formula, symmetry, theory, result
Tl2CaS2, "P-3m1, trigonal", r2SCAN+rVV10, conventional cell volume 136.8 Å³; number of atoms in the cell 5; volume per atom 27.36 Å³
Mg14MnFeO16, P4/mmm, r2SCAN+U, cell volume V 303.7 Å³; number of atoms in the cell 32
NiSi2, Fm-3m, CHGNet 0.3.0 (machine-learned potential), volume of the unit cell (12 atoms) 157.1 Å³; volume per atom 13.09 Å³
MgCd3Zr4Zn4, I4mm, DFT (r2SCAN), volume of the unit cell 464.7 Å³; number of atoms in the cell 24
Hf2CS, R-3m, DFT (LDA), "volume of the unit cell (hexagonal axes, 12 atoms) 172.2 Å³"
Ba2HgTeO6, "C2/m, monoclinic", DFT (r2SCAN), unit cell volume (20 atoms) 306.6 Å³; volume per atom 15.33 Å³
CaMg5AlGa, "C2/c, monoclinic", hybrid DFT (HSE06), unit cell volume (Z = 4) 758.6 Å³
ordered NaNbSe1.5Te0.5, "P3m1, trigonal", DFT (r2SCAN), volume of the unit cell (8 atoms) 172.6 Å³
Pb, I4/mmm, DFT (LDA), conventional cell volume (2 atoms) 58.08 Å³
Ti2Mo, "C2/m, monoclinic", vdW-DF-cx, cell volume V (6 atoms) 95.51 Å³; volume per atom 15.92 Å³
Cu2MnTe2, "R-3m, rhombohedral", DFT (r2SCAN), "cell volume V (hexagonal axes, Z = 3) 320.9 Å³"
GeSi3O8, "P2/m, monoclinic", SevenNet-l3i5 (machine-learned potential), volume of the unit cell 100.8 Å³; number of formula units Z 1
ScPdCuNi3, "R3m, rhombohedral", PET-OMat-S (machine-learned potential), "volume of the conventional unit cell (hexagonal axes, 18 atoms) 236.0 Å³; volume per atom 13.11 Å³"
Ti3Pd4Si4, Immm, hybrid DFT (HSE06), volume of the conventional unit cell (22 atoms) 326.5 Å³
Ru3Zr2Si, "P-3m1, trigonal", DFT (PBEsol), cell volume (6 atoms) 92.20 Å³
HgZn2Se2I2, Fmm2, DFT (r2SCAN), conventional cell volume (Z = 4) 864.6 Å³
GaB7N8, "Imm2, orthorhombic", GFN1-xTB (tight binding), volume of the unit cell 335.3 Å³; number of atoms in the cell 32
Tl2Au2Se3S, Amm2, DFT (r2SCAN), unit-cell volume 434.1 Å³; number of formula units Z 2
Ti2VC2, C2/c, DFT (r2SCAN), unit cell volume 229.4 Å³; number of atoms in the cell 20
CdPbTeO6, P312, DFT (r2SCAN), unit cell volume (Z = 1) 121.2 Å³
Zn2HgS2Se, "P3m1, trigonal", DFT (PBEsol), unit cell volume (6 atoms) 133.0 Å³; volume per atom 22.17 Å³
zinc blende BP, "F-43m, cubic", DFT (PBE), unit-cell volume (8 atoms) 94.13 Å³
K6CoGe2O8, "P-1, triclinic", PBE+U, unit cell volume (17 atoms) 322.3 Å³
TiAu9, "C2/m, monoclinic", DFT (r2SCAN), unit cell volume 346.9 Å³; number of formula units Z 2